First-principles data

When tetragonal Ba2Bi4Mg3 (No. 99) is calculated with a learned potential, which relaxed it where DFT didn't, the equilibrium volume predicted by a machine-learned interatomic potential is 32.22 Å³/atom, the ΔE_f (MLIP-only relaxation) is -0.679 eV per atom and the ML-predicted energy above hull at the ML-relaxed geometry is 101 meV/atom. When Cu2PdWSe4 (P-42m) (temperature: 300, bands: hse06, carriers: electrons, doping: 19) is calculated with r2SCAN's bands fitted to HSE06's (with spin-orbit coupling), the bandgap of the input band structure (HSE06 with SOC) is 1.36 eV. When a sheet of Bi2Te3 (R-3m) (1 layer) is calculated with LDA (VWN) (remark: doubtful: it includes the strain energy of another functional's geometry), the cleavage energy E_cl is 0.31 J/m². When cubic H6Pb2Ru (No. 225) is calculated with r2SCAN with spin-orbit coupling, the r2SCAN spin splitting at the valence band maximum is 0.000 meV, the Rashba parameter at the VBM (r2SCAN) is 0.00 eV Å, the spin splitting at the bottom of the conduction band with the r2SCAN meta-GGA is 0.000 meV, the r²SCAN conduction-band-edge Rashba constant is 0.00 eV Å and the valley splitting at the valence band maximum (r2SCAN) is 0.000 meV. We ran PBEsol on cubic K3Sb (Fm-3m) (remark: without LO-TO splitting) and found that its highest-frequency Γ mode without LO–TO splitting is 119 cm⁻¹. We ran r2SCAN, static, by perturbation theory on orthorhombic Y(CO3)(OH) (No. 43) and found that its static powder d_eff is 3.04 pm/V and its largest static nonlinear optical coefficient d for parallel polarisations is 4.79 pm/V. When α-AlF3 is calculated with r2SCAN+rVV10, the static dielectric constant is 4.8. When it is measured, the static permittivity is 6. We ran HSE (33% exact exchange) with PBEsol spin-orbit shift on GaAs (dopant: Be, doping density: 10^20.58/cm³, growth: 900 °C at anion share 0.6) and found that its acceptor binding energy is 0.0205 eV.